compound  space group  system  theory  remark  result  measured
Al3Co2La5  Cmcm  -  DFT-r2SCAN  -  magnetic moment per atom 0.00 μB per atom  -
N-Nb2O5  -  hole carriers  r2SCAN + SOC  The holes are so heavy that they may hop rather than move in bands, which the calculation assumes  300 K Seebeck coefficient when doped to 1e+18 carriers per cubic centimeter 725 μV K⁻¹; 300 K Seebeck coefficient when doped to 1e+19 carriers per cubic centimeter 526 μV K⁻¹; 300 K Seebeck coefficient when doped to 1e+20 carriers per cubic centimeter 327 μV K⁻¹; 300 K Seebeck coefficient when doped to 1e+21 carriers per cubic centimeter 116 μV K⁻¹  -
In2LaPtRh  P4/nmm  -  DFT-r2SCAN  -  reflectance at 450 nm 46 %; reflectance at 550 nm 52 %; reflectance at 633 nm 54 %; reflectance at 650 nm 54 %  -
C10H8BiCl3N2  P-1  -  r2SCAN+rVV10  -  Bi 6p electron count per atom (filled states) 1.5; band center ε_6p − E_VBM of occupied Bi states -3.00 eV; C 2p electron count per atom (filled states) 2.8; band center ε_2p − E_VBM of occupied C states -4.93 eV; Cl 3p electron count per atom (filled states) 5.5; band center ε_3p − E_VBM of occupied Cl states -1.50 eV  -
BeCd4Se5  I-4  Cd vacancy, growth conditions giving the lowest defect formation energy  r2SCAN+rVV10 with HSE06 band edges  further charges may be stable  formation energy in the +2 charge state with the Fermi level at the valence band maximum 1.49 eV; formation energy in the 0 charge state with the Fermi level at the valence band maximum 2.12 eV; formation energy in the -1 charge state with the Fermi level at the valence band maximum 2.55 eV; formation energy in the -2 charge state with the Fermi level at the valence band maximum 3.54 eV  -
O3RuTi  R-3  neutral O vacancy, 40-atom cell, μi = μi(pure element)  r2SCAN+D3(BJ)-ATM  -  defect formation enthalpy ΔHf 4.13 eV  -
LaTe3Y  Cmcm  -  r2SCAN+rVV10  -  me*[100] 0.37 m_e; electron effective mass along the c axis 0.69 m_e; electron effective mass me* along the b direction 0.86 m_e  -
CdCl2-type Cl2Co  R-3m  -  r2SCAN+U+rVV10 and HSE06  -  optical permittivity ε_opt 3.41; ionic part of the relative permittivity 2.03; index of refraction 1.85; n_max − n_min 0.192; sub-bandgap reflectance 0.089; clamped-ion polarisability 6.67 Å³ per formula unit  refractive index = 1.51 (at 630 nm)
B2MgS3Se  Cm  biaxially strained by +2.25% in the (100) plane  DFT-r2SCAN  -  softest optical mode frequency at q = 0 (negative if unstable) 95.45 cm⁻¹  -
Ba2CuN3Zr  Pmma  -  DFT-r2SCAN  -  magnetic moment per atom 0.00 μB per atom  -
La5AlSn2  I4/mcm  -  DFT-r2SCAN  -  shortest Sn–Sn bond length 3.08 angstrom; dNN(La–Sn) 3.26 angstrom; dNN(La–Al) 3.45 angstrom  -
alpha-quartz O2Si  -  Si-site Al adjacent to an interstitial Na atom  DFT-r2SCAN  -  binding energy (isolated defects minus complex) for Al_Si^× + Na_i^• → (Al_Si-Na_i)^• 0.31 eV; binding energy (isolated defects minus complex) for Al_Si′ + Na_i^• → (Al_Si-Na_i)^× 1.21 eV  -
C40H26K2O8  C2/c  (1 0 0) slab, top layer a half layer of KH, then O, from the bulk band edges  DFT-HSE06  -  surface electron affinity 1.38 eV  -
NiSi2 (111) contact to ML WS2  -  -  r2SCAN+rVV10  -  unrelaxed work of adhesion 0.350 J m⁻²; vertical separation dz at the interface 3.168 angstrom; work function Φ of the contact 4.660 eV; change in E_vac after adding the 2D layer -0.049 eV  -
CaMn2I6  P-31m  -  r2SCAN+U+rVV10  -  volume per atom 36.2 Å^3/atom  -
Cs2O3Ti  Cmce  -  r2SCAN+U  -  bulk modulus B 30 GPa  -
Li2HPO3·H2O  P21/c  O-site F, atomic position 4e: 0.26, 0.14, 0.25  DFT-HSE06  -  (1+/1-) CTL above the VBM 4.05 eV; (1+/1-) CTL below the CBM 3.87 eV  -
Ca2ZnNSb  P21/m  -  DFT-HSE06  -  volume per atom 22.0 Å^3/atom  -
Ti2SiAs3  P-4m2  -  anisotropic Eliashberg theory in r2SCAN  -  anisotropic Eliashberg Tc (r2SCAN, with any spin-orbit correction) 1.0 K  -
Ca2P2Zn  Cmc21  hole carriers  HSE06 + SOC  -  peak relaxation-time-normalized power factor at 300 K 7.1 ×10¹⁰ W/(m K² s); peak relaxation-time-normalized power factor at 600 K 23 ×10¹⁰ W/(m K² s); peak relaxation-time-normalized power factor at 900 K 41 ×10¹⁰ W/(m K² s)  -
Cd3Zn2Te4Se  Cm  at 1.5 GPa  DFT-r2SCAN  -  harmonic average of the effective mass of holes over crystal directions 0.233 m_e  -
Ag5CsNi3  P6/mmm  -  DFT-r2SCAN  -  mass per unit volume 6.98 g/cm3; decomposition energy ΔEd (compound minus competing phases) 394 meV/atom; cohesive energy 2.83 eV atom⁻¹; density of states at the Fermi energy 0.65 per eV per atom  -
Ag3Au4Cu2  C2/m  -  DFT-r2SCAN  -  enthalpy of formation -0.02 eV atom⁻¹  -
Bi3SbTe6  P21/m  electrons  HSE06 + SOC  -  900 K Seebeck coefficient when doped to 1e+20 carriers per cubic centimeter -208 μV K⁻¹  -
CdSb2  Pna21  -  DFT-HSE06  -  theoretical minimum direct band gap 1.23 eV  -
Cl4Pb  C2/c  -  r2SCAN+rVV10  -  C11 18.8 GPa; C12 7.2 GPa; C13 4.4 GPa; C22 13.5 GPa; C23 7.5 GPa; C33 17.3 GPa  -
CaCl6Hf  P-31c  -  r2SCAN+rVV10  -  energy above hull (E_hull) 0.0 meV/atom; cohesive energy 4.51 eV atom⁻¹; mass per unit volume 3.19 g/cm3; ΔHf (incl. SOC) -2.415 eV atom⁻¹  -
NiTi6Zn5  Immm  -  DFT-r2SCAN  -  mean Bader atomic volume of titanium 11.8 Å^3; mean Bader atomic volume of nickel 18.6 Å^3; mean Bader atomic volume of zinc 18.3 Å^3  -
NiPdSnY2  Imm2  -  r2SCAN+rVV10  doubtful: it includes the strain energy of another functional's geometry  enthalpy of formation -0.80 eV atom⁻¹  -
F6GeRh  R-3  -  DFT-PBEsol  -  theoretical bandgap 0.00 eV  -
AgGa4InTe8  C2  evaluated at temperature T = 300 K  r2SCAN+rVV10  -  50% thermal conductivity accumulation frequency at 100 nm grain size 30 cm⁻¹; 90% thermal conductivity accumulation frequency at 100 nm grain size 65 cm⁻¹  -
Sb2Se2Te  R-3m  -2% uniaxial strain along [11-20]  HSE12s+SOC  -  theoretical Eg^dir 0.440 eV  -